Computed values

YFeSbO6 (P312, no. 149) | r²SCAN+U | magnetic moment 4.00 μB/formula unit